HfSiO4 (space group I41/amd), phosphorus-hydrogen pair (P_Si–H_i)
functional: PBE0
(+2/0) CTL above the VBM: 4.63 eV
(0/-2) CTL above the VBM: 6.40 eV

Rb2KTiOF5 (space group I4mm)
functional: r²SCAN shifted to the HSE06 gap
index of refraction at 589 nm for light polarized perpendicular to the c-axis: 1.49
refractive index at 589 nm for light polarized along c: 1.61

MgPd5As (space group P4/mmm)
functional: HSE06
compression modulus: 146 GPa

Zr3S (space group Cmcm)
functional: r2SCAN
relative increase in electrical resistivity with temperature at 300 K: 0.37 % per K
resistivity ρ at T = 77 K: 9.8 μΩ·cm
300 K resistivity of a 8 nm line along the most conductive of the three axes: 85 μΩ·cm
current-weighted MFP at 300 K: 4.1 nm
Drude scattering time τ at 300 K: 11 fs
electronic thermal conductivity from the Wiedemann–Franz law at 300 K: 11 W/m·K

cesium scandium plutonium telluride (Cs3Sc2PuTe6) (space group C2/m)
functional: r²SCAN+rVV10
m_e* (DOS): 11 m_e
effective conduction band density of states (300 K): 8.6e+20 per cm³
E(next same-spin CB) − E(lowest CB): 0.00 eV
effective mass (holes): 1.3 m_e
m_h* (DOS): 1.4 m_e
valence-band effective DOS at 300 K: 4.1e+19 per cm³

Ba8HfTi7O24 (space group I4mm), electrons
functional: r²SCAN with spin–orbit coupling
absolute Seebeck coefficient S(T = 600 K) at doping level N = 1e+18 cm⁻³: -589 μV/K
absolute Seebeck coefficient S(T = 600 K) at doping level N = 1e+19 cm⁻³: -391 μV/K
absolute Seebeck coefficient S(T = 600 K) at doping level N = 1e+20 cm⁻³: -194 μV/K
absolute Seebeck coefficient S(T = 600 K) at doping level N = 1e+21 cm⁻³: -47 μV/K

ScGeMoO6 (space group P42nm), T/K = 300
functional: r²SCAN+U
cubic anharmonicity of the forces at classical thermal amplitudes as a percentage of the harmonic term: 13
percent of heat-carrying phonon scattering due to four-phonon processes: 4
coherences' conductivity κ_C as a percentage of total lattice thermal conductivity: 6

MgSbSe2I (space group C2/m)
functional: PBEsol
calculated energy band gap: 1.37 eV